First-principles data

O₆PbRu₂Sn [No. 123] by DFT (PBE) (remark: doubtful; another spin order may be lower) -> magnetic moment per formula unit 3.54 μB
CoFe₅Pt₂ [No. 166] by r2SCAN meta-GGA -> magnetic moment per formula unit 18.18 μB
tungsten oxide tetrafluoride (WOF₄) [No. 29] by r2SCAN meta-GGA -> magnetic moment per formula unit 0.00 μB
Nb₇PdSe [No. 129] by rev-vdW-DF2 -> magnetic moment per formula unit 0.00 μB